First-principles data

compound & symmetry & method & relative decrease in electron velocity between the peak-velocity field and twice that field [%] & electron v$_d$,max [10⁷ cm/s] & electric field to reach 90% of the maximum electron drift velocity [kV/cm] & Monte Carlo electron mobility along the field [cm² V⁻¹ s⁻¹] & mean electron energy ⟨E⟩ (F = 20 kV/cm) [eV] & average electron transit velocity for the first 50 nm traveled in a 20 kV/cm field [10⁷ cm/s] \\
\hline
AlGeTe & R$\bar{3}$m & ensemble Monte Carlo (on r2SCAN's valleys corrected by HSE06) & 13 & 0.95 & 5.2 & 2600 & 0.185 & 1.50 \\